Computed values

Calculations on Bi2S2Te (No. 71) with rSCAN (remark: doubtful) yield a conduction-band effective mass of 0.18 m₀. Calculations on PbAgNaCl4 (No. 74) with r2SCAN+rVV10 yield a conduction-band effective mass of 0.68 m₀. Calculations on CoZnCl4 (No. 20) with r2SCAN+U+rVV10 yield a conduction-band effective mass of 8.50 m₀. Calculations on Cd4MgHgSe4Te2 (Pmn21) (2 + 2 superlattice) with EV93 yield a conduction-band effective mass of 0.11 m₀. Calculations on C7H5FO2 (No. 4) with r2SCAN+D3(BJ) yield a conduction-band effective mass of 3.31 m₀. With v2-sregTM, we obtain for Sr2Ba2Se3Te (No. 47) (remark: doubtful) a conduction-band effective mass of 0.40 m₀. With r2SCAN+rVV10, we obtain for UTlLiTe3 (No. 63) a conduction-band effective mass of 5.10 m₀. Calculations on PoCl (No. 12) with r2SCAN+rVV10 yield a conduction-band effective mass of 0.25 m₀. With r²SCAN, we obtain for CuLu2O4 (No. 139) a conduction-band effective mass of 0.90 m₀. Calculations on C8H2F4S4 (No. 12) (at 4.5 GPa) with HSE06+D3 yield a conduction-band effective mass of 1.78 m₀. Calculations on TaOI2 (No. 12) with r2SCAN+rVV10 yield a conduction-band effective mass of 0.88 m₀. Calculations on AgAuGa2O4 (C2) with r2SCAN+D3(BJ) yield a conduction-band effective mass of 0.48 m₀.